Calculated properties

Within r2SCAN+rVV10, Rb3Pr3P4S16 in P-1 is found to have a nearest neighbours (P–S) of 2.01 Å, a nearest neighbours (Pr–S) of 2.84 Å and a nearest neighbours (Rb–S) of 3.29 Å.

Within r²SCAN, the (100) face of CsUVO₆ in No. 14 (Cs-terminated, with O beneath) is found to have an outer atoms move out from slab middle (Cs) of -0.37 Å.

K2ScSi4O10F in I4/m was studied in r²SCAN, where its shear modulus equals 41.7 GPa, its Young's modulus equals 106 GPa, its Poisson ratio equals 0.27, its density equals 2.68 g/cm³, its hydrostatic bulk modulus equals 74.7 GPa and its universal anisotropy index equals 1.7.

Within r²SCAN, Li₇SbO₆ in No. 146 is found to have a rms displacement along one axis at 0 K (Li) of 0.080 Å, a rms displacement along one axis at 0 K (Sb) of 0.029 Å and a rms displacement along one axis at 0 K (O) of 0.055 Å.

CaCu₂SiSe₄ in No. 121 was studied in GGA-PBEsol, where its formation energy equals -0.66 eV/atom.

Ni₂AuIn in No. 123 (in the unit cell of Pd₂AuIn) was studied in r²SCAN, where its lowest optical phonon at the zone centre (negative if imaginary) equals 56.08 cm⁻¹.

Within r2SCAN+rVV10 with HSE06 band edges, As_Se in AuAlSe₂ in No. 72 (growth conditions giving the lowest defect formation energy) is found to have a formation energy with Fermi level at valence band top (charge 0) of 1.83 eV and a formation energy with Fermi level at valence band top (charge -1) of 1.89 eV.

Within r²SCAN, GaSn₂Bi in No. 122 is found to have a volume of 33.8 Å³/atom.